Simulation summary

Formula, Space group, System, Theory, Remark, Result, experimental value
Dy3Au3Sb4, I-43d, -, r²SCAN, -, K0 89 GPa, -
AgCrSnS4, Imma, -, r²SCAN, -, energy above the convex hull 0.0 meV/atom; cohesive energy per atom 3.73 eV/atom; crystallographic density Dx 4.69 g/cm^3; ΔEf with SOC -0.667 eV/atom, "AgCrSnS4 (spinel, Fd-3m): density 4.752 g/cm³ (X-ray density)"
Cs2CaCdBi2, P-4m2, -, r²SCAN+rVV10, -, B/G 2.15; longitudinal elastic wave velocity (vl) 2.34 km/s; vt 1.26 km/s; Debye velocity 1.40 km/s; Debye temperature TD 122 K; minimal lattice thermal conductivity (k_min) 0.23 W m⁻¹ K⁻¹, -
amorphous (In2O3)0.282(ZnO)0.5(SnO2)0.218, -, -, r²SCAN+rVV10, a learned potential made the glass, dens. 6.416 g/cm^3; elastic modulus 107.719 GPa; average coordination number of the cations 5.122; avg. bond length 2.089 angstrom; per-atom formation energy -1.705 eV/atom, -
X2 phase YSO, -, -, LDA, "of the electrons alone, at long wavelengths", index of refraction 1.90; birefringence 0.0323, "refractive index 1.8 (at 420 nm, at emission peak wavelength)"
MgPd6Zn5, Cmmm, -, r²SCAN, -, R(450 nm) 48 %; R(550 nm) 57 %; R(633 nm) 63 %; R(650 nm) 65 %, -
Li3MnV(P2O7)2, P1, -, HSE06, -, size of the largest magnetic moment inside any manganese atomic sphere 4.19 Bohr magnetons; size of the largest magnetic moment inside any vanadium atomic sphere 1.56 Bohr magnetons, -
Sr3Sn2O7, I4/mmm, -, r²SCAN, -, ion-clamped dielectric constant 3.72; ionic dielectric constant ε_ion 21.6; index of refraction 1.93; birefringence 0.010; below-gap reflectance 0.101; electronic polarisability 19.4 Å³ per formula unit, -
CoNiAl2, Fm-3m, -, PBEsol+SOC, -, magnetization M 0.10 μ_B/atom, -
Ga4GeSb2Se, I-42m, holes, HSE06 + spin-orbit coupling, -, peak thermoelectric power factor per relaxation time at 300 K for a thermopower magnitude of 100 μV/K or more 5.0 ×10¹⁰ W/(m K² s); peak thermoelectric power factor per relaxation time at 600 K for a thermopower magnitude of 100 μV/K or more 21 ×10¹⁰ W/(m K² s); peak thermoelectric power factor per relaxation time at 900 K for a thermopower magnitude of 100 μV/K or more 45 ×10¹⁰ W/(m K² s), -
Rb2AuSbS4, Pbcm, -, r²SCAN+rVV10, -, mean Bader effective charge QB of Rb 0.84 e; mean Bader effective charge QB of Au 0.06 e; mean Bader effective charge QB of Sb 1.62 e; mean Bader effective charge QB of S -0.84 e, -
TiNb11, Cmmm, -, HISS, -, DOS within ~0.4 eV of EF 1.104 states/eV per atom, -
scandium monocarbide, Pnma, (001) facet, r²SCAN, -, surface energy 2.00 J/m2, -
Mg3TeSe2, Cc, at 300 K, r²SCAN+rVV10, -, frequency at 50% cumulative lattice thermal conductivity 38 cm^-1; frequency at 90% cumulative lattice thermal conductivity 91 cm^-1, -
Co2NbSe3, P21/m, -, r²SCAN+rVV10, -, g(EF) 0.044 per eV per atom, -
amorphous 52.9ZnO·14.9In2O3·17.2SiO2·14.9MgO, -, -, r²SCAN+rVV10, a learned potential made the glass, harmonic heat capacity at 100 K 0.217 J g⁻¹ K⁻¹; harmonic heat capacity at 150 K 0.316 J g⁻¹ K⁻¹; harmonic heat capacity at 200 K 0.391 J g⁻¹ K⁻¹; harmonic heat capacity at 250 K 0.447 J g⁻¹ K⁻¹; harmonic heat capacity at 300 K 0.489 J g⁻¹ K⁻¹; harmonic heat capacity at 400 K 0.543 J g⁻¹ K⁻¹, -
BaSnSb, P4/nmm, -, r²SCAN+rVV10, -, optical absorption per unit volume of a small spherical particle in water between 400 and 700 nm 21 μm²/μm³; optical absorption per unit volume of a small spherical particle in water between 700 and 1350 nm 9.1 μm²/μm³, -
Au8GeSb2, C2/m, -, r²SCAN, -, absolute value of the nuclear quadrupole coupling constant of antimony 44.4 MHz; highest-frequency Sb NQR line 12.4 MHz, -
amorphous 37In2O3·42.5SnO2·20.5SiO2, -, -, r²SCAN+rVV10, a learned potential made the glass, dens. 6.154 g/cm^3; elastic modulus 103.750 GPa; average coordination number of the cations 5.491; avg. bond length 2.068 angstrom; per-atom formation energy -1.955 eV/atom, -
RbNd2CuS4, Cmcm, -, r²SCAN, -, conduction-band effective mass 0.64 m0, -
Y2Pd3In5, Cmc21, -, r²SCAN, -, orbital-resolved DOS at EF for Y 4d (eV⁻¹ per Y atom) 0.71; orbital-resolved DOS at EF for Pd 4d (eV⁻¹ per Pd atom) 0.18; orbital-resolved DOS at EF for In 5s (eV⁻¹ per In atom) 0.059; orbital-resolved DOS at EF for In 5p (eV⁻¹ per In atom) 0.38, -
CsCuO, Cmcm, -, r²SCAN, -, ΔHf -1.08 eV/atom, -
Ni5GaS, P4/mmm, -, r²SCAN, -, imaginary part of the interband dielectric function at 0.5 eV 63; imaginary part of the interband dielectric function at 0.75 eV 54; imaginary part of the interband dielectric function at 1 eV 54; imaginary part of the interband dielectric function at 1.25 eV 52; imaginary part of the interband dielectric function at 1.5 eV 34; imaginary part of the interband dielectric function at 2 eV 22, -
W–diamond(110) interface, -, -, r²SCAN, -, interfacial energy γ 4.24 J/m2, -